DFT (r2SCAN) gives Li2CaTa2O7 (I4/mmm) a volume of the conventional unit cell of 279.8 Å³ and a number of formula units Z of 2.
MACE-MPA-0 (machine-learned potential) predicts that Ti2V (#63) has a volume of the conventional unit cell (Z = 4) of 189.4 Å³ and a volume per atom of 15.78 Å³.
GFN1-xTB (tight binding) gives SiGe (#53) a unit cell volume of 184.4 Å³ and a number of formula units Z of 4.
HISS+SOC gives Pt5Pd (#65) a unit cell volume of 179.2 Å³ and a number of atoms in the cell of 12.
vdW-DF-cx predicts that InSbCl6 (#149) has a volume of the conventional unit cell (Z = 1) of 228.2 Å³.
AM05 predicts that α-KYbW2O8 has a volume of the conventional unit cell of 626.4 Å³ and a number of formula units Z of 4.
PET-OMat-S (machine-learned potential) gives GaB3As2PSb (Cm) a unit cell volume of 267.6 Å³, a number of formula units Z of 2 and a volume per atom of 16.72 Å³.
DFT (r2SCAN) gives SrMgN2 (P63/mmc) a unit cell volume of 109.4 Å³ and a number of atoms in the cell of 8.
MACE-MPA-0 (machine-learned potential) gives AgCuAl4 (P4/mmm) a volume of the unit cell (6 atoms) of 110.5 Å³.
HSEsol gives Sm4Cd2PdPtO12 (#2) a unit-cell volume (Z = 1) of 249.6 Å³ and a volume per atom of 12.48 Å³.
DFT (r2SCAN) predicts that GdCu2I5 (#5) has a volume of the conventional unit cell of 1139 Å³, a number of formula units Z of 4 and a volume per atom of 35.59 Å³.
MS-B86bl predicts that PbFeO3 (Pm-3m) has a conventional cell volume of 58.33 Å³, a number of formula units Z of 1 and a volume per atom of 11.67 Å³.
DFT (r2SCAN) gives Ag8In8AsTe7S7At (P1) a cell volume V of 943.0 Å³ and a number of atoms in the cell of 32.
DFT (PBEsol) predicts that CuNbMo14 (Cmmm) has a cell volume (Z = 2) of 489.2 Å³ and a volume per atom of 15.29 Å³.
r²SCAN+rVV10 gives WSe5 (#2) a unit-cell volume (Z = 12) of 1760 Å³.
DFT (r2SCAN) predicts that SnGe (F-43m) has a volume of the conventional unit cell of 230.2 Å³ and a number of formula units Z of 4.